We ran r2SCAN+rVV10 on FrV5Te8 (C2/m) and found that its total magnetic moment is 10.02 μB/formula unit. We ran r2SCAN on Sr2FeSbO6 (C2/m) and found that its total spin moment is 0.00 μB/formula unit. When Ta3Os4IrB2 (P4/mbm) is calculated with PBE, the M_tot per f.u. is 0.00 Bohr magnetons. When Sc5Sb4Se (R-3m) is calculated with r2SCAN+rVV10, the magnetic moment per formula unit is 0.00 μB.